zinc-blende FeAs by r2SCAN -> density 5.14 g/cm³, energy above competing phases 320 meV/atom, cohesive energy 3.55 eV/atom, states at Fermi level 0.05 per eV per atom; vs measured: FeAs (Pnma): density = 7.83 g/cm³
Li4NiCu7Si4 in P-43m by r2SCAN -> density 5.86 g/cm³, energy above competing phases 16 meV/atom, cohesive energy 3.80 eV/atom, states at Fermi level 0.25 per eV per atom
1T'-TaTe2 in C2/m by r²SCAN+rVV10 -> density 9.04 g/cm³, energy above competing phases -41 meV/atom, cohesive energy 4.88 eV/atom, states at Fermi level 0.34 per eV per atom; vs measured: density = 9.4 g/cm³
cesium sodium antimonide CsNa2Sb in Fm-3m by PBE -> density 3.70 g/cm³, energy above competing phases 53 meV/atom, cohesive energy 1.76 eV/atom
PbMo2O6 in Fm-3m by PBEsol -> density 7.05 g/cm³, states at Fermi level 0.25 per eV per atom
BaMgZnBi2 in P3m1 by r2SCAN -> density 6.56 g/cm³, energy above competing phases 32 meV/atom, cohesive energy 2.58 eV/atom, states at Fermi level 0.01 per eV per atom
CaLaOCl3 in Cmmm by r²SCAN+rVV10 -> density 3.62 g/cm³, cohesive energy 5.21 eV/atom
rock-salt ThAs by PBE -> density 9.39 g/cm³, energy above competing phases -197 meV/atom, cohesive energy 6.02 eV/atom, states at Fermi level 0.70 per eV per atom
A-type Nd2O3 by r2SCAN -> density 7.23 g/cm³; vs measured: density = 7.24 g/cm³ (hexagonal, 298 K)
BaRh2GeAs in I4mm by r2SCAN -> density 7.53 g/cm³, energy above competing phases -13 meV/atom, cohesive energy 4.83 eV/atom, states at Fermi level 0.44 per eV per atom
half-Heusler LiMgAs by r2SCAN -> density 3.01 g/cm³, energy above competing phases -88 meV/atom, cohesive energy 2.95 eV/atom
Au3SBr in R3m by r²SCAN+rVV10 -> density 9.37 g/cm³, energy above competing phases 129 meV/atom, cohesive energy 3.15 eV/atom
Li5GeN3 in C2/m by r²SCAN+rVV10 -> density 3.04 g/cm³, energy above competing phases 7 meV/atom, cohesive energy 3.60 eV/atom; vs measured: Li5GeN3 (cubic, Ia-3): density = 2.98 g/cm³ (X-ray)
Sn16ICl8F55 in Pm by r²SCAN+rVV10 -> density 4.15 g/cm³, energy above competing phases 21 meV/atom, cohesive energy 3.89 eV/atom
AsAlNP in Pmm2 by r2SCAN -> density 3.896 g/cm³, mean distance to the nearest neighbour 2.083 Å, lattice constant a 3.312 Å, lattice constant b 4.210 Å, lattice constant c 4.490 Å, mean distance from the As site to its 4 nearest neighbours 2.275 Å
lutetium mercury carbide Lu3HgC in Pm-3m by r2SCAN -> density 11.53 g/cm³, energy above competing phases -49 meV/atom, cohesive energy 4.76 eV/atom, states at Fermi level 0.71 per eV per atom